DFT results

Within r2SCAN meta-GGA, Y2MgPd2 in Immm is found to have a plasma frequency ω_p of 4.09 eV, an rms Fermi velocity ⟨v_F²⟩^(1/2) of 4.82 ×10⁵ m/s, a λ × ρ_0 of 15.0 ×10⁻¹⁶ Ω m², a lowest plasma frequency ω_p of 3.10 eV, a max. plasma freq. of 5.41 eV and a ρλ along the most favorable axis of 9.41 ×10⁻¹⁶ Ω m².
Ti3AuC in Pm-3m was studied in r2SCAN meta-GGA, where its plasma frequency ω_p equals 2.84 eV, its rms Fermi velocity ⟨v_F²⟩^(1/2) equals 3.47 ×10⁵ m/s and its λ × ρ_0 equals 21.7 ×10⁻¹⁶ Ω m².
LaPtIn5 in P4/mmm was studied in r2SCAN meta-GGA, where its plasma frequency ω_p equals 5.21 eV, its rms Fermi velocity ⟨v_F²⟩^(1/2) equals 7.85 ×10⁵ m/s, its λ × ρ_0 equals 15.2 ×10⁻¹⁶ Ω m², its lowest plasma frequency ω_p equals 4.42 eV, its max. plasma freq. equals 5.56 eV and its ρλ along the most favorable axis equals 13.6 ×10⁻¹⁶ Ω m².
Zr2Pd2In in P4_2/mnm was studied in r2SCAN meta-GGA, where its plasma frequency ω_p equals 3.05 eV, its rms Fermi velocity ⟨v_F²⟩^(1/2) equals 3.55 ×10⁵ m/s, its λ × ρ_0 equals 19.9 ×10⁻¹⁶ Ω m², its lowest plasma frequency ω_p equals 2.40 eV, its max. plasma freq. equals 4.06 eV and its ρλ along the most favorable axis equals 12.0 ×10⁻¹⁶ Ω m².
Within r2SCAN meta-GGA, Ca2Au3Zn4Sn in P-4m2 is found to have a plasma frequency ω_p of 5.33 eV, an rms Fermi velocity ⟨v_F²⟩^(1/2) of 7.21 ×10⁵ m/s, a λ × ρ_0 of 13.5 ×10⁻¹⁶ Ω m², a lowest plasma frequency ω_p of 2.91 eV, a max. plasma freq. of 6.20 eV and a ρλ along the most favorable axis of 10.2 ×10⁻¹⁶ Ω m².
Within r2SCAN meta-GGA, Co2Pt in C2/m is found to have a plasma frequency ω_p of 5.55 eV, an rms Fermi velocity ⟨v_F²⟩^(1/2) of 4.22 ×10⁵ m/s, a λ × ρ_0 of 9.28 ×10⁻¹⁶ Ω m², a lowest plasma frequency ω_p of 5.10 eV, a max. plasma freq. of 5.96 eV and a ρλ along the most favorable axis of 7.10 ×10⁻¹⁶ Ω m².
Within r2SCAN meta-GGA, Zr2V12P7 in P-6 is found to have a plasma frequency ω_p of 1.51 eV, an rms Fermi velocity ⟨v_F²⟩^(1/2) of 1.53 ×10⁵ m/s, a λ × ρ_0 of 35.9 ×10⁻¹⁶ Ω m², a lowest plasma frequency ω_p of 1.36 eV, a max. plasma freq. of 1.76 eV and a ρλ along the most favorable axis of 26.7 ×10⁻¹⁶ Ω m².
RuIrS4 in P2_1/c was studied in r2SCAN meta-GGA, where its plasma frequency ω_p equals 2.35 eV, its rms Fermi velocity ⟨v_F²⟩^(1/2) equals 2.85 ×10⁵ m/s, its λ × ρ_0 equals 28.2 ×10⁻¹⁶ Ω m², its lowest plasma frequency ω_p equals 2.14 eV, its max. plasma freq. equals 2.65 eV and its ρλ along the most favorable axis equals 22.2 ×10⁻¹⁶ Ω m².
Co3Pt7 in C2/m was studied in r2SCAN meta-GGA, where its plasma frequency ω_p equals 4.50 eV, its rms Fermi velocity ⟨v_F²⟩^(1/2) equals 3.58 ×10⁵ m/s, its lowest plasma frequency ω_p equals 3.74 eV and its max. plasma freq. equals 5.06 eV.
Within r2SCAN meta-GGA, YSc5Se6 in C2/m is found to have a plasma frequency ω_p of 5.05 eV, an rms Fermi velocity ⟨v_F²⟩^(1/2) of 5.92 ×10⁵ m/s, a λ × ρ_0 of 12.0 ×10⁻¹⁶ Ω m², a lowest plasma frequency ω_p of 4.68 eV, a max. plasma freq. of 5.26 eV and a ρλ along the most favorable axis of 11.2 ×10⁻¹⁶ Ω m².
Within r2SCAN meta-GGA, Co2NiPd6 in Fmmm is found to have a plasma frequency ω_p of 5.94 eV, an rms Fermi velocity ⟨v_F²⟩^(1/2) of 4.77 ×10⁵ m/s, a λ × ρ_0 of 8.93 ×10⁻¹⁶ Ω m², a lowest plasma frequency ω_p of 5.38 eV, a max. plasma freq. of 6.23 eV and a ρλ along the most favorable axis of 7.61 ×10⁻¹⁶ Ω m².
Ti3Rh2 in P4/mmm was studied in r2SCAN meta-GGA, where its plasma frequency ω_p equals 4.07 eV, its rms Fermi velocity ⟨v_F²⟩^(1/2) equals 3.23 ×10⁵ m/s, its λ × ρ_0 equals 10.0 ×10⁻¹⁶ Ω m², its lowest plasma frequency ω_p equals 2.41 eV, its max. plasma freq. equals 4.69 eV and its ρλ along the most favorable axis equals 7.72 ×10⁻¹⁶ Ω m².
Within r2SCAN meta-GGA, CeIr5 in P6/mmm is found to have a plasma frequency ω_p of 4.56 eV, an rms Fermi velocity ⟨v_F²⟩^(1/2) of 3.56 ×10⁵ m/s, a λ × ρ_0 of 9.41 ×10⁻¹⁶ Ω m², a lowest plasma frequency ω_p of 4.05 eV, a max. plasma freq. of 5.44 eV and a ρλ along the most favorable axis of 7.01 ×10⁻¹⁶ Ω m².
YCd3 in Cmcm was studied in r2SCAN meta-GGA, where its plasma frequency ω_p equals 4.64 eV, its rms Fermi velocity ⟨v_F²⟩^(1/2) equals 6.51 ×10⁵ m/s, its λ × ρ_0 equals 15.8 ×10⁻¹⁶ Ω m², its lowest plasma frequency ω_p equals 3.99 eV, its max. plasma freq. equals 5.30 eV and its ρλ along the most favorable axis equals 11.9 ×10⁻¹⁶ Ω m².
Rh2Zn in Cm was studied in r2SCAN meta-GGA, where its plasma frequency ω_p equals 4.58 eV, its rms Fermi velocity ⟨v_F²⟩^(1/2) equals 3.55 ×10⁵ m/s, its λ × ρ_0 equals 9.75 ×10⁻¹⁶ Ω m², its lowest plasma frequency ω_p equals 3.05 eV, its max. plasma freq. equals 5.97 eV and its ρλ along the most favorable axis equals 6.29 ×10⁻¹⁶ Ω m².
Cr2Ni9Pd in P4/mmm was studied in r2SCAN meta-GGA, where its plasma frequency ω_p equals 3.10 eV, its rms Fermi velocity ⟨v_F²⟩^(1/2) equals 2.01 ×10⁵ m/s, its λ × ρ_0 equals 12.1 ×10⁻¹⁶ Ω m², its lowest plasma frequency ω_p equals 2.15 eV, its max. plasma freq. equals 3.48 eV and its ρλ along the most favorable axis equals 10.1 ×10⁻¹⁶ Ω m².